- As4O7 [P-1]: DD-r2SCANH calculated smallest direct gap 4.980 eV